DFT results

InSb(100)/InGaSb2(001) [zincblende (100)] interface, fit 4 | r2SCAN+rVV10 with dielectric-dependent hybrid r2SCAN band edges (remark: not checked against measurements) | VBO (InSb − InGaSb2): -0.10 eV | CBO (InSb − InGaSb2): -0.09 eV
F-43m InP(110) on F-43m ZnTe(110) | r2SCAN+rVV10 with dielectric-dependent hybrid r2SCAN band edges | VBO (InP − ZnTe): -0.30 eV
BaGeF6(11-20)/AlSb(100) interface | r2SCAN+rVV10 with HSE06 band edges | VBO (BaGeF6 − AlSb): -7.16 eV | CBO (BaGeF6 − AlSb): -0.16 eV
cubic GeTe(110)/BaSiO3(001) interface | r2SCAN+rVV10 with HSE06 band edges | VBO (GeTe − BaSiO3): 3.70 eV | CBO (GeTe − BaSiO3): -2.48 eV
AgGaSe2(101)/CdSiAs2(101) interface, fit 2 | r2SCAN+rVV10 (remark: this method missed its lab check) | VBO (AgGaSe2 − CdSiAs2): -0.65 eV | CBO (AgGaSe2 − CdSiAs2): -0.95 eV
SrS2(112)/SiO2(100) (P41212) interface | r2SCAN+rVV10 with HSE06 band edges | VBO (SrS2 − SiO2): 4.75 eV | CBO (SrS2 − SiO2): -0.43 eV
ZnSnP2(101)/ZnSnAs2(101) interface, fit 3 | r2SCAN+rVV10 with dielectric-dependent hybrid r2SCAN band edges (remark: not checked against measurements) | VBO (ZnSnP2 − ZnSnAs2): -0.45 eV | CBO (ZnSnP2 − ZnSnAs2): 0.71 eV
PdSe2(001)/Ag3PO4(100) interface | r2SCAN+rVV10 with HSE06 band edges | VBO (PdSe2 − Ag3PO4): 0.92 eV
P2/c Lu2WO6(001) on Pnma YAlO3(001), fit 2 | r2SCAN+rVV10 with HSE06 band edges | VBO (Lu2WO6 − YAlO3): -0.587 eV | CBO (Lu2WO6 − YAlO3): -3.20 eV
LaAsTe(100)/CuGaSe2(110) interface | r2SCAN+rVV10 with HSE06 band edges | VBO (LaAsTe − CuGaSe2): 0.958 eV | CBO (LaAsTe − CuGaSe2): 0.0497 eV
BeO(11-20)/InAs(110) interface | r2SCAN+rVV10 with HSE06 band edges | VBO (BeO − InAs): -3.34 eV | CBO (BeO − InAs): 5.97 eV
Sb2Te2Se(0001)/rhombohedral Al2O3(0001) interface | r2SCAN+rVV10 with HSE06 band edges | VBO (Sb2Te2Se − Al2O3): 2.26 eV | CBO (Sb2Te2Se − Al2O3): -5.73 eV
Ba2BiSbO6(11-20)/Y3Al5O12(110) interface | r2SCAN+rVV10 with HSE06 band edges | VBO (Ba2BiSbO6 − Y3Al5O12): 1.34 eV | CBO (Ba2BiSbO6 − Y3Al5O12): -2.21 eV
SrBi2Ta2O9(100)/Cu2ZnSnS4(100) interface | r2SCAN+rVV10 with HSE06 band edges | VBO (SrBi2Ta2O9 − Cu2ZnSnS4): -2.38 eV | CBO (SrBi2Ta2O9 − Cu2ZnSnS4): 0.0229 eV
cubic LaAlO3(110)/RbTmO2(10-14) interface | r2SCAN+rVV10 with HSE06 band edges (remark: 4f levels left out) | VBO (LaAlO3 − RbTmO2): -0.36 eV | CBO (LaAlO3 − RbTmO2): -0.61 eV
PbS(100)/Ge(110) interface, fit 2 | r2SCAN+rVV10 with HSE06 band edges | VBO (PbS − Ge): -0.155 eV | CBO (PbS − Ge): -0.382 eV
TaRuSb(110)/Sc2S3(001) interface | r2SCAN+rVV10 with HSE06 band edges | VBO (TaRuSb − Sc2S3): 1.30 eV | CBO (TaRuSb − Sc2S3): 0.613 eV
I4/mmm Bi2O2Se(101) on P-6m2 GaSe(0001) | r2SCAN+rVV10 with HSE06 band edges | VBO (Bi2O2Se − GaSe): 0.668 eV | CBO (Bi2O2Se − GaSe): -0.164 eV
KDyS2(10-14)/SiC(110) (F-43m) interface | r2SCAN+rVV10 with HSE06 band edges (remark: 4f levels left out) | VBO (KDyS2 − SiC): -0.719 eV | CBO (KDyS2 − SiC): 0.219 eV
InSbS3(001)/ZnPtF6(01-12) interface | r2SCAN+rVV10 with HSE06 band edges | VBO (InSbS3 − ZnPtF6): 3.21 eV | CBO (InSbS3 − ZnPtF6): 1.09 eV
ZnF2(100)/Rb2PtS2(011) interface | r2SCAN+rVV10 with HSE06 band edges | VBO (ZnF2 − Rb2PtS2): -5.23 eV | CBO (ZnF2 − Rb2PtS2): -1.49 eV
MgGeAs2(100)/Ba2ZnO3(001) interface | r2SCAN+rVV10 with HSE06 band edges | VBO (MgGeAs2 − Ba2ZnO3): 2.69 eV | CBO (MgGeAs2 − Ba2ZnO3): -0.268 eV
Ge2ON2(110)/SiSe2(100) interface | r2SCAN+rVV10 with HSE06 band edges | VBO (Ge2ON2 − SiSe2): -0.72 eV | CBO (Ge2ON2 − SiSe2): 1.08 eV
Sr2Ge(001)/YTaO4(001) interface | r2SCAN+rVV10 with HSE06 band edges | VBO (Sr2Ge − YTaO4): 4.05 eV | CBO (Sr2Ge − YTaO4): -0.802 eV